La4Ge2C (Cmce)
functional: DFT (r2SCAN)
La 5d partial density of states at the Fermi level per eV per La atom: 0.069
La 4f partial density of states at the Fermi level per eV per La atom: 0.012
Ge 4s partial density of states at the Fermi level per eV per Ge atom: 0.00
Ge 4p partial density of states at the Fermi level per eV per Ge atom: 0.034
C 2p partial density of states at the Fermi level per eV per C atom: 0.11

Bi4Se4I3Br (Cm, no. 8)
functional: rVV10
volume: 35.3 Å3/atom

AuGaTe2 (Pna21, no. 33)
functional: r2SCAN+rVV10
Ga-site V_zz: -1.12 ×10²¹ V/m²
EFG asymmetry parameter η at the Ga site: 0.74
size of the Ga NMR quadrupolar coupling C_Q: 4.64 MHz
highest zero-field quadrupole resonance frequency of the Ga nuclei: 2.52 MHz

WPt5 (P-62m, no. 189), +1% axial strain in the [1-100] direction
functional: optB88-vdW
mean density of states in a window of roughly ±0.2 eV centred on E_F: 1.127 states/eV per atom
strain energy per atom: 1.214 meV per atom
tension-positive uniaxial stress: 2.368 GPa

Na3CeY2O6 (C2/m, no. 12)
functional: r2SCAN+U shifted to the HSE06 gap
static refractive index n(0): 1.82
ε_∞: 3.30
RI at 589 nm: 1.85
long-wavelength Δn: 0.099
birefringence at a wavelength of 589 nm: 0.109
V-number: 32

RbBiGeO4 (P21/m, no. 11)
functional: r2SCAN shifted to the HSE06 gap + spin-orbit coupling
refractive index at 589 nm at 6° to the c axis: 1.86
refractive index along the b axis at 589 nm: 1.88
refractive index (589 nm, nearly ⊥ bc plane): 1.94

WMo3 (Cmmm)
functional: GAM
remark: without LO-TO splitting
ω_max(Γ): 274 cm-1

Rb3Co2PaO6 (C2/m, no. 12)
functional: r2SCAN+U
abs(m_spin) on Co (SOC): 2.64 μB
total spin magnetic moment with spin-orbit coupling: 5.99 μB per formula unit

Ag2Br13 (P-1, no. 2)
functional: r2SCAN+rVV10
calculated E_g: 0.00 eV

La4CoIn (C2/m, no. 12)
functional: DFT (r2SCAN)
number of 5s electrons per indium atom in filled states: 1.2
E_F-referenced center of mass of the occupied In 5s partial DOS: -5.20 eV
number of 5p electrons per indium atom in filled states: 2.2
E_F-referenced center of mass of the occupied In 5p partial DOS: -1.17 eV

SrCuGa3 (Cmcm, no. 63)
functional: DFT (r2SCAN)
volume: 19.6 Å3/atom

C6H9N15O4 (P-1)
functional: r2SCAN+rVV10
H–N nearest-neighbor distance: 1.01 Å
O–N nearest-neighbor distance: 1.23 Å
d_NN(N–N): 1.29 Å
C–N nearest-neighbor distance: 1.31 Å

glassy 88.7Al2O3–11.3TeO2 (mol%)
functional: r2SCAN with HSE06's shift
remark: a learned potential made the glass
calculated Tauc gap: 5.243 eV
refractive index at a wavelength of 633 nm: 1.730

PaFeH6 (R-3m, no. 166)
functional: DFT (r2SCAN)
volume: 7.3 Å3/atom

Li4TbDy3Te8 (R-3m, no. 166)
functional: r2SCAN+rVV10
remark: 4f levels left out
energy above the ground-state hull: 0.0 meV per atom
ρ: 6.21 g/cm³
formation energy E_f calculated with spin–orbit coupling (SOC): -1.512 eV atom⁻¹

NaPdF6 (R-3, no. 148)
functional: DFT (r2SCAN)
local magnetic moment on Pd: 0.36 μB
local magnetic moment on F: 0.09 μB

double perovskite La2MgHfO6, T = 300 K
functional: DFT (r2SCAN)
κ_L,a: 4.1 W/(m K)
lattice thermal conductivity along the b axis: 3.5 W/(m K)
c-axis phonon thermal conductivity k_ph: 4.2 W/(m K)

Na2PbUO6 (R3, no. 146)
functional: hybrid DFT (HSE06)
calculated smallest direct band-gap energy E_g,dir: 3.07 eV
calculated energy gap including spin-orbit interaction: 2.76 eV
calculated direct band gap with SOC: 2.76 eV

Ti2Pd3In2 (R-3m, no. 166)
functional: DFT (r2SCAN)
volume-normalised absorption cross-section of a small spherical particle in water over 400–700 nm: 13 μm²/μm³
volume-normalised absorption cross-section of a small spherical particle in water over 700–1350 nm: 4.8 μm²/μm³

CsTlY2S4 (P-6m2, no. 187), T = 300 K
functional: r2SCAN+rVV10
cutoff frequency for 50% of the phonon heat transport in 100 nm grains: 97 cm-1
cutoff frequency for 90% of the phonon heat transport in 100 nm grains: 158 cm-1

WN2 (P6422, no. 181)
functional: DFT (r2SCAN)
mean W Bader volume: 13.5 Å^3
mean N Bader volume: 22.6 Å^3

LiSbTeO6 (P-31c, no. 163)
functional: DFT (r2SCAN)
mean atoms-in-molecules (AIM) charge on Li: 0.93 e
mean atoms-in-molecules (AIM) charge on Sb: 3.05 e
mean atoms-in-molecules (AIM) charge on Te: 3.40 e
mean atoms-in-molecules (AIM) charge on O: -1.23 e

ReB2-type RuB2 (P63/mmc, no. 194)
functional: PET-MAD-S 1.6 (machine-learned potential)
lowest zone-center optical phonon frequency (negative if imaginary): 167.8 cm-1

PdAu2Zn (P4/mmm, no. 123)
functional: DFT (r2SCAN)
Pd-site V_zz: -5.16 ×10²¹ V/m²
EFG asymmetry parameter η at the Pd site: 0.00
size of the Pd NMR quadrupolar coupling C_Q: 82.3 MHz
highest zero-field quadrupole resonance frequency of the Pd nuclei: 24.7 MHz
Zn-site V_zz: 1.06 ×10²¹ V/m²
EFG asymmetry parameter η at the Zn site: 0.00